First-principles data

orthorhombic CaGe (Cmcm) by r²SCAN => volume of the unit cell (8 atoms) 196.7 Å³
orthorhombic Sr2ZrHfO6 (Amm2) by GGA-PBEsol => volume of the unit cell (20 atoms) 279.4 Å³, volume per atom 13.97 Å³
YbCuGe (P63/mmc) by GGA-PBEsol => volume of the unit cell 105.6 Å³, number of atoms in the cell 6
rhombohedral GaAl3N4 (R-3m) by GGA-PBE => volume of the unit cell (hexagonal axes) 210.1 Å³, number of atoms in the cell 24
Li5BiS4 (P21/m) by r²SCAN+rVV10 => volume of the unit cell 367.6 Å³, number of formula units Z 2
rhombohedral terbium trialuminide (TbAl3) (R-3m) by r²SCAN => volume of the unit cell (hexagonal axes) 698.8 Å³, number of atoms in the cell 36
trigonal W3TiS5Se3 (P3m1) by rev-vdW-DF2 => volume of the unit cell 230.0 Å³, number of formula units Z 1, volume per atom 19.17 Å³
GeTiO4 (P63) by PET-OMat-S (machine-learned potential) => volume of the unit cell 265.6 Å³, number of formula units Z 2